Calculated properties

Calculations on YZr4Zn5 in P4/mmm with r2SCAN meta-GGA yield a reflectance at 450 nm of 51 %, a reflectance at 550 nm of 56 %, a reflectance at 633 nm of 55 % and a reflectance at 650 nm of 55 %. With r2SCAN meta-GGA, we obtain for brannerite-type magnesium metavanadate in C2/m, no. 12 a stiffness coefficient c44 of 59.6 GPa, a stiffness coefficient c55 of 50.4 GPa, a stiffness coefficient c66 of 55.7 GPa, a stiffness coefficient c15 of -14.0 GPa, a stiffness coefficient c25 of -41.2 GPa and a stiffness coefficient c35 of -49.0 GPa.